wurtzite AlAs [P63mc]; r²SCAN+rVV10; surface energy weighted by Wulff facet area fractions: 0.98 J m-2; fractional area of the dominant set of symmetry-equivalent faces on the Wulff polyhedron: 41 %; flatness of the equilibrium crystal habit: 1
La2Hf3Nb2N7 [No. 6]; DFT-r2SCAN; surface energy weighted by Wulff facet area fractions: 1.27 J m-2; fractional area of the dominant set of symmetry-equivalent faces on the Wulff polyhedron: 56 %; flatness of the equilibrium crystal habit: 1.2; elongation of the Wulff polyhedron: 1.02; sphericity of the Wulff shape: 0.84; 5 nm particle formation energy: -1.470 eV atom⁻¹
Ta4Mo3Ir [Im-3m]; DFT-PBEsol; surface energy weighted by Wulff facet area fractions: 3.14 J m-2; flatness of the equilibrium crystal habit: 1; elongation of the Wulff polyhedron: 1; sphericity of the Wulff shape: 0.96; 5 nm particle formation energy: 0.058 eV atom⁻¹
ZrTe3 [No. 11]; optB88-vdW; surface energy weighted by Wulff facet area fractions: 0.35 J m-2; fractional area of the dominant set of symmetry-equivalent faces on the Wulff polyhedron: 44 %; flatness of the equilibrium crystal habit: 1.7; elongation of the Wulff polyhedron: 1.91; sphericity of the Wulff shape: 0.79; 5 nm particle formation energy: -0.619 eV atom⁻¹
Ba2InTaO6 [Fm-3m]; DFT-r2SCAN; surface energy weighted by Wulff facet area fractions: 1.28 J m-2; flatness of the equilibrium crystal habit: 1; elongation of the Wulff polyhedron: 1; sphericity of the Wulff shape: 0.95; 5 nm particle formation energy: -2.836 eV atom⁻¹